Formula, Space group, Method, Remark, Result
Li2Ca3NpO6, C2/m, DFT-r2SCAN, -, ΔE_hull 67 meV per atom; cohesion energy 5.53 eV/atom; ρ 5.01 g/cm^3; DFT+SOC formation energy -2.962 eV/atom
Rb3Pa2S5Br2, I4/mmm, r²SCAN+rVV10, -, ΔE_hull 70 meV per atom; cohesion energy 4.71 eV/atom; ρ 4.47 g/cm^3; DFT+SOC formation energy -1.843 eV/atom
SrCaGaGeN, P21/m, DFT-r2SCAN, -, ΔE_hull 0.0 meV per atom; cohesion energy 3.92 eV/atom; ρ 4.33 g/cm^3
alluaudite-like AgNi3(HPO4)2(PO4), -, r²SCAN+U, -, ΔE_hull 0.0 meV per atom; ρ 4.49 g/cm^3
Tb3YN4, Cmmm, DFT-r2SCAN, 4f levels left out, ΔE_hull 0.0 meV per atom; ρ 8.67 g/cm^3
Ca2Te3O8, C2/c, DFT-r2SCAN, -, ΔE_hull 16 meV per atom; cohesion energy 4.48 eV/atom; ρ 4.07 g/cm^3; DFT+SOC formation energy -1.877 eV/atom
KNpCl5, C2/c, r²SCAN+U, -, ΔE_hull 27 meV per atom; ρ 3.10 g/cm^3
Ac2NpO5, C2/c, r²SCAN+U, -, ΔE_hull 38 meV per atom; ρ 8.99 g/cm^3
Sr2RhN, P4/mmm, r²SCAN+rVV10, -, ΔE_hull 37 meV per atom; cohesion energy 4.19 eV/atom; ρ 4.53 g/cm^3
CaLaFeO4, I4mm, r²SCAN+U, -, ΔE_hull 61 meV per atom; ρ 5.43 g/cm^3
NaAg2GeF8, P2/m, r²SCAN+rVV10, -, ΔE_hull 57 meV per atom; cohesion energy 3.72 eV/atom; ρ 4.61 g/cm^3
Rb2Tl3NpO6, C2/m, DFT-r2SCAN, -, ΔE_hull 67 meV per atom; cohesion energy 4.24 eV/atom; ρ 7.52 g/cm^3; DFT+SOC formation energy -1.803 eV/atom
C20H22CuO4, P-1, r²SCAN+rVV10, -, ΔE_hull 183 meV per atom; cohesion energy 4.89 eV/atom; ρ 1.57 g/cm^3
Rb4GaCl5, I4, r²SCAN+rVV10, -, ΔE_hull 73 meV per atom; cohesion energy 3.26 eV/atom; ρ 2.94 g/cm^3
Ra2MnThO6, Fm-3m, r²SCAN+U, -, ΔE_hull 40 meV per atom; ρ 9.08 g/cm^3; DFT+SOC formation energy -3.040 eV/atom
Pb2MgI6, C2/m, r²SCAN+rVV10, -, ΔE_hull 16 meV per atom; cohesion energy 2.74 eV/atom; ρ 5.52 g/cm^3; DFT+SOC formation energy -0.815 eV/atom